Simulation summary

crystal, symmetry, theory, remark, result
La5Mg4NaO24W4, Cm, r2SCAN+rVV10, -, volume of the conventional unit cell (Z = 2) 956.8 Å³
Ca(BF4)F, C2/c, r2SCAN meta-GGA, -, volume of the conventional unit cell (28 atoms) 427.8 Å³; volume per atom 15.28 Å³
BaHfO6SrZr, F-43m, r2SCAN meta-GGA, -, unit cell volume 577.2 Å³; number of formula units Z 4
BNTi, Cmcm, DFT (PBE), -, cell volume V 102.6 Å³; number of atoms in the cell 12; volume per atom 8.550 Å³
CuGaSr, P63/mmc, HSE06 hybrid DFT, -, unit-cell volume 148.0 Å³; number of atoms in the cell 6
SSeW, P-3m1, PBE+D3(BJ), -, unit-cell volume (Z = 2) 111.4 Å³
Mn2Na3NiP3, Pmmn, r2SCAN meta-GGA, -, cell volume V 311.9 Å³; number of atoms in the cell 18; volume per atom 17.33 Å³
plumbous bromide (PbBr2), Cmce, rev-vdW-DF2, doubtful: a label or description may not fit the structure that was computed, unit cell volume 434.3 Å³; number of formula units Z 4
Ba3FeO9Sn2, P-3m1, DFT (PBEsol), -, cell volume V 200.3 Å³; number of formula units Z 1; volume per atom 13.35 Å³
As2Ga3P, Imm2, PW91, -, cell volume V (Z = 2) 275.5 Å³
ScNbTe4, P-6m2, DFT-LDA, -, unit cell volume (Z = 1) 158.8 Å³
Cd3Pt3Sn2, Pm, DFT (PBEsol), -, volume of the unit cell (8 atoms) 153.1 Å³; volume per atom 19.14 Å³